formula & space group & method & result \\
\hline
monoclinic Be2Ge2AsP3 & C2, #5 & HSE & calculated minimum direct band gap 1.81 eV; calculated energy gap including spin-orbit interaction 1.44 eV \\
Zn2BeSe2Br2 & P-4m2 & HSE & calculated minimum direct band gap 3.56 eV; mass per unit volume 4.50 g/cm³; decomposition energy ΔE_d (compound minus competing phases) 44 meV per atom \\